formula & symmetry & theory & remark & result \\
\hline
ScBr$_{2}$Cl & C2/m & r2SCAN+rVV10 & - & conventional cell volume 453.4 Å³; number of atoms in the cell 16 \\
InCdAsTe & R3m & PBEsol0 & - & conventional cell volume (hexagonal axes) 364.1 Å³; number of atoms in the cell 12 \\
Pd$_{7}$Rh$_{6}$La$_{4}$ & Im-3m & DFT-r2SCAN & - & conventional cell volume 628.3 Å³; number of atoms in the cell 34 \\
Hg$_{2}$ZnCdSe$_{3}$Te & Cm & PET-OMAD-S (machine-learned potential) & - & conventional cell volume (16 atoms) 453.6 Å³; volume per atom 28.35 Å³ \\
Bf-TiB & - & PET-OMAD-S (machine-learned potential) & - & conventional cell volume 83.17 Å³; number of formula units Z 4; volume per atom 10.40 Å³ \\
Al$_{4}$GaP$_{4}$As & R3m & GFN1-xTB (tight binding) & - & conventional cell volume (hexagonal axes) 648.9 Å³; number of formula units Z 3 \\
Hg$_{2}$BaAs$_{2}$ & Pnma & DFT-r2SCAN & - & conventional cell volume (20 atoms) 549.6 Å³; volume per atom 27.48 Å³ \\
TlLi$_{2}$AsS$_{4}$ & I-42m & SevenNet-0 (machine-learned potential) & doubtful: it relaxed to a cell whose proportions differ from the given one's by over 8% & conventional cell volume (Z = 2) 367.5 Å³; volume per atom 22.97 Å³ \\
TaW & Cmmm & SevenNet-0 (machine-learned potential) & - & conventional cell volume 68.45 Å³; number of atoms in the cell 4 \\
BaSe$_{2}$ & I4/mcm & r2SCAN+rVV10 & - & conventional cell volume 373.7 Å³; number of formula units Z 4; volume per atom 31.14 Å³ \\
P$_{4}$N$_{4}$Cl$_{8}$ & I-4 & r2SCAN+rVV10 & - & conventional cell volume 689.6 Å³; number of formula units Z 2; volume per atom 21.55 Å³ \\
Hf$_{2}$SrBa$_{2}$O$_{7}$ & I4/mmm & DFT-HSE06 & - & conventional cell volume (24 atoms) 372.1 Å³; volume per atom 15.50 Å³ \\
Hf3Zr3AlGe & R-3 & DFT-PBEsol & - & conventional cell volume (hexagonal axes, Z = 6) 955.9 Å³ \\
Al$_{2}$GaInO$_{6}$ & R3m & AM05 & - & conventional cell volume (hexagonal axes) 311.2 Å³; number of formula units Z 3 \\
AcCe$_{2}$Rb$_{3}$Te$_{6}$ & C2/m & r2SCAN+rVV10 & - & conventional cell volume (Z = 2) 979.7 Å³ \\
Mn$_{2}$GaAlAs$_{4}$O$_{16}$ & C2 & DFT-HSE06 & - & conventional cell volume 758.9 Å³; number of formula units Z 2 \\